DFT results

We ran r2SCAN meta-GGA on WNi2 in Immm (on the lattice of WPt2) and found that its density of states within about 0.2 eV of the Fermi level is 0.771 states/eV per atom and its mean Fermi velocity is 3.550 10⁵ m/s.